| Formula | Symmetry | Case | Functional | Result |
|---|---|---|---|---|
| monoclinic Mg₂Se₃O₈ | C2/c | at 300 K | r2SCAN meta-GGA | median mean free path (MFP) of heat-conducting phonons 11 nm; median velocity of the phonons responsible for heat conduction 2.5 km/s; thermal-conductivity-weighted median phonon lifetime 4.2 ps |
| monoclinic Mn(SeO₃)₂ | P2₁/c | at 600 K | r2SCAN+U | median mean free path (MFP) of heat-conducting phonons 30 nm; median velocity of the phonons responsible for heat conduction 2.9 km/s; thermal-conductivity-weighted median phonon lifetime 9.3 ps |
| MnGaSe3 | Pnma | at 600 K | r2SCAN meta-GGA | median mean free path (MFP) of heat-conducting phonons 9.2 nm; median velocity of the phonons responsible for heat conduction 1.7 km/s; thermal-conductivity-weighted median phonon lifetime 5.2 ps |
| hexagonal AuAlS₂ | P6₃/mmc | at 300 K | r2SCAN meta-GGA | median mean free path (MFP) of heat-conducting phonons 73 nm; median velocity of the phonons responsible for heat conduction 3.4 km/s; thermal-conductivity-weighted median phonon lifetime 22 ps |
| CaCrF4 | I4/mcm | at 300 K | r2SCAN+U | median mean free path (MFP) of heat-conducting phonons 27 nm; median velocity of the phonons responsible for heat conduction 3.1 km/s; thermal-conductivity-weighted median phonon lifetime 6.6 ps |
| trigonal SrAl₂Ge₂O₈ | P3̄ | at 600 K | r2SCAN meta-GGA | median mean free path (MFP) of heat-conducting phonons 9.6 nm; median velocity of the phonons responsible for heat conduction 2.7 km/s; thermal-conductivity-weighted median phonon lifetime 3.4 ps |
| orthorhombic Ca₃SnH₂ | Cmcm | at 300 K | r2SCAN meta-GGA | median mean free path (MFP) of heat-conducting phonons 26 nm; median velocity of the phonons responsible for heat conduction 2.4 km/s; thermal-conductivity-weighted median phonon lifetime 9.0 ps |
| rhombohedral HfS₂ | R3̄m | at 600 K | r2SCAN+rVV10 | median mean free path (MFP) of heat-conducting phonons 36 nm; median velocity of the phonons responsible for heat conduction 3.2 km/s; thermal-conductivity-weighted median phonon lifetime 11 ps |
| tetragonal ordered In₂.₅Ga₀.₅S₄ | I4̄ | at 300 K | r2SCAN meta-GGA | median mean free path (MFP) of heat-conducting phonons 3.4 nm; median velocity of the phonons responsible for heat conduction 1.5 km/s; thermal-conductivity-weighted median phonon lifetime 2.3 ps |
| monoclinic Ba₂Bi₂O₂S₃ | C2/m | at 300 K | r2SCAN+rVV10 | median mean free path (MFP) of heat-conducting phonons 11 nm; median velocity of the phonons responsible for heat conduction 1.7 km/s; thermal-conductivity-weighted median phonon lifetime 6.6 ps |
| monoclinic Ca₂SnVO₆ | P2₁/c | at 600 K | r2SCAN+U | median mean free path (MFP) of heat-conducting phonons 13 nm; median velocity of the phonons responsible for heat conduction 3.7 km/s; thermal-conductivity-weighted median phonon lifetime 3.3 ps |
| rhombohedral Ca₂La₃Sb₃O₁₄ | R3̄m | at 600 K | r2SCAN meta-GGA | median mean free path (MFP) of heat-conducting phonons 9.6 nm; median velocity of the phonons responsible for heat conduction 3.4 km/s; thermal-conductivity-weighted median phonon lifetime 2.7 ps |
| tetragonal BaMg₂Sb₂ | I4/mmm | at 300 K | r2SCAN+rVV10 | median mean free path (MFP) of heat-conducting phonons 7.1 nm; median velocity of the phonons responsible for heat conduction 1.9 km/s; thermal-conductivity-weighted median phonon lifetime 5.0 ps |
| monazite-type BiPO4 | P21/c | at 300 K | r2SCAN meta-GGA | median mean free path (MFP) of heat-conducting phonons 2.6 nm; median velocity of the phonons responsible for heat conduction 1.9 km/s; thermal-conductivity-weighted median phonon lifetime 2.0 ps |
| SrMn3(P2O7)2 | P21/c | at 300 K | r2SCAN+U | median mean free path (MFP) of heat-conducting phonons 23 nm; median velocity of the phonons responsible for heat conduction 3.0 km/s; thermal-conductivity-weighted median phonon lifetime 6.3 ps |
| MgAgAs-type LuPtSb | - | at 300 K | r2SCAN meta-GGA | median mean free path (MFP) of heat-conducting phonons 36 nm; median velocity of the phonons responsible for heat conduction 1.8 km/s; thermal-conductivity-weighted median phonon lifetime 18 ps |
| cubic Cs₂NaErF₆ | Fm3̄m | at 300 K | r2SCAN meta-GGA | median mean free path (MFP) of heat-conducting phonons 17 nm; median velocity of the phonons responsible for heat conduction 1.8 km/s; thermal-conductivity-weighted median phonon lifetime 7.4 ps |
| monoclinic Sr₃Ta₂O₈ | C2/c | at 300 K | r2SCAN meta-GGA | median mean free path (MFP) of heat-conducting phonons 56 nm; median velocity of the phonons responsible for heat conduction 2.6 km/s; thermal-conductivity-weighted median phonon lifetime 17 ps |
| mullite-type GdMn₂O₅ | - | at 600 K | r2SCAN+U | median mean free path (MFP) of heat-conducting phonons 43 nm; median velocity of the phonons responsible for heat conduction 3.3 km/s; thermal-conductivity-weighted median phonon lifetime 9.7 ps |
| monoclinic Sc₄N₂S₃ | C2/m | at 300 K | r2SCAN meta-GGA | median mean free path (MFP) of heat-conducting phonons 37 nm; median velocity of the phonons responsible for heat conduction 3.7 km/s; thermal-conductivity-weighted median phonon lifetime 8.8 ps |
| triclinic AgCoF₆ | P1̄ | at 300 K | r2SCAN+U+rVV10 | median mean free path (MFP) of heat-conducting phonons 14 nm; median velocity of the phonons responsible for heat conduction 2.7 km/s; thermal-conductivity-weighted median phonon lifetime 5.0 ps |
| YSc3O6 | P21/m | at 600 K | r2SCAN meta-GGA | median mean free path (MFP) of heat-conducting phonons 7.2 nm; median velocity of the phonons responsible for heat conduction 3.7 km/s; thermal-conductivity-weighted median phonon lifetime 1.9 ps |
| berthierite (FeSb₂S₄) | - | at 300 K | r2SCAN meta-GGA | median mean free path (MFP) of heat-conducting phonons 16 nm; median velocity of the phonons responsible for heat conduction 1.8 km/s; thermal-conductivity-weighted median phonon lifetime 9.9 ps |
| anti-CdCl2-type Y₂C | - | at 600 K | r2SCAN+rVV10 | median mean free path (MFP) of heat-conducting phonons 26 nm; median velocity of the phonons responsible for heat conduction 3.1 km/s; thermal-conductivity-weighted median phonon lifetime 8.4 ps |
| orthorhombic Na₂ZnS₂ | Ibam | at 300 K | r2SCAN meta-GGA | median mean free path (MFP) of heat-conducting phonons 13 nm; median velocity of the phonons responsible for heat conduction 2.2 km/s; thermal-conductivity-weighted median phonon lifetime 5.2 ps |
| trigonal Li₂SiF₆ | P321 | at 300 K | r2SCAN meta-GGA | median mean free path (MFP) of heat-conducting phonons 14 nm; median velocity of the phonons responsible for heat conduction 3.0 km/s; thermal-conductivity-weighted median phonon lifetime 4.5 ps |
| tetragonal YScOSe₂ | P4/nmm | at 600 K | r2SCAN meta-GGA | median mean free path (MFP) of heat-conducting phonons 5.1 nm; median velocity of the phonons responsible for heat conduction 2.7 km/s; thermal-conductivity-weighted median phonon lifetime 2.3 ps |
| monoclinic NiP₂ | C2/c | at 600 K | r2SCAN meta-GGA | median mean free path (MFP) of heat-conducting phonons 47 nm; median velocity of the phonons responsible for heat conduction 4.0 km/s; thermal-conductivity-weighted median phonon lifetime 11 ps |
| rhombohedral ZnO | R3m | at 300 K | r2SCAN meta-GGA | median mean free path (MFP) of heat-conducting phonons 110 nm; median velocity of the phonons responsible for heat conduction 2.8 km/s; thermal-conductivity-weighted median phonon lifetime 40 ps |
| pyrite FeS2 | Pa-3 | at 300 K | r2SCAN meta-GGA | median mean free path (MFP) of heat-conducting phonons 52 nm; median velocity of the phonons responsible for heat conduction 4.3 km/s; thermal-conductivity-weighted median phonon lifetime 13 ps |
| thermessaite (K₂Al(SO₄)F₃) | - | at 300 K | r2SCAN meta-GGA | median mean free path (MFP) of heat-conducting phonons 3.2 nm; median velocity of the phonons responsible for heat conduction 2.4 km/s |
| alpha-PbO2-type SnO2 | Pbcn | at 600 K | r2SCAN meta-GGA | median mean free path (MFP) of heat-conducting phonons 37 nm; median velocity of the phonons responsible for heat conduction 3.3 km/s; thermal-conductivity-weighted median phonon lifetime 10 ps |